Formula & Symmetry & Case & Method & Remark & Result \\
\hline
Ca4Te2SeS & P2/m & p-type conduction & r2SCAN+SOC & - & Seebeck coefficient (1e+18 cm⁻³ doping, 600 K) 496 μV/K; Seebeck coefficient (1e+19 cm⁻³ doping, 600 K) 302 μV/K; Seebeck coefficient (1e+20 cm⁻³ doping, 600 K) 138 μV/K; Seebeck coefficient (1e+21 cm⁻³ doping, 600 K) 59 μV/K \\
YSnF7 & P21/c & holes & HSE06+SOC & The holes are so heavy that they may hop rather than move in bands, which the calculation assumes & Seebeck coefficient (1e+18 cm⁻³ doping, 600 K) 819 μV/K; Seebeck coefficient (1e+19 cm⁻³ doping, 600 K) 621 μV/K; Seebeck coefficient (1e+20 cm⁻³ doping, 600 K) 422 μV/K; Seebeck coefficient (1e+21 cm⁻³ doping, 600 K) 224 μV/K \\
Cu2Al2TeS3 & C2 & p-type conduction & r2SCAN+SOC & - & Seebeck coefficient (1e+18 cm⁻³ doping, 600 K) 701 μV/K; Seebeck coefficient (1e+19 cm⁻³ doping, 600 K) 504 μV/K; Seebeck coefficient (1e+20 cm⁻³ doping, 600 K) 317 μV/K; Seebeck coefficient (1e+21 cm⁻³ doping, 600 K) 165 μV/K \\
CuGaTeS & Cc & free carriers (electrons) & HSE06+SOC & - & Seebeck coefficient (1e+18 cm⁻³ doping, 600 K) -352 μV/K; Seebeck coefficient (1e+19 cm⁻³ doping, 600 K) -174 μV/K; Seebeck coefficient (1e+20 cm⁻³ doping, 600 K) -100 μV/K \\
InGaO3 & R-3 & electrons & r2SCAN+SOC & - & Seebeck coefficient (1e+18 cm⁻³ doping, 600 K) -388 μV/K; Seebeck coefficient (1e+19 cm⁻³ doping, 600 K) -199 μV/K; Seebeck coefficient (1e+20 cm⁻³ doping, 600 K) -64 μV/K \\
shirokshinite (KNaMg2Si4O10F2) & - & free carriers (electrons) & r2SCAN+SOC & - & Seebeck coefficient (1e+18 cm⁻³ doping, 600 K) -495 μV/K; Seebeck coefficient (1e+19 cm⁻³ doping, 600 K) -299 μV/K; Seebeck coefficient (1e+20 cm⁻³ doping, 600 K) -124 μV/K \\
SrBAsO5 & P3_121 & p-type conduction & HSE06+SOC & - & Seebeck coefficient (1e+18 cm⁻³ doping, 600 K) 727 μV/K; Seebeck coefficient (1e+19 cm⁻³ doping, 600 K) 528 μV/K; Seebeck coefficient (1e+20 cm⁻³ doping, 600 K) 329 μV/K; Seebeck coefficient (1e+21 cm⁻³ doping, 600 K) 120 μV/K \\
CsB3H8 & Cmcm & free carriers (electrons) & r2SCAN+SOC & - & Seebeck coefficient (1e+18 cm⁻³ doping, 600 K) -692 μV/K; Seebeck coefficient (1e+19 cm⁻³ doping, 600 K) -495 μV/K; Seebeck coefficient (1e+20 cm⁻³ doping, 600 K) -308 μV/K; Seebeck coefficient (1e+21 cm⁻³ doping, 600 K) -162 μV/K \\